| formula | space group | theory | K0 [GPa] |
|---|---|---|---|
| orthorhombic rubidium magnesium hydride Rb2MgH4 | Pnma | DFT (r2SCAN) | 14 |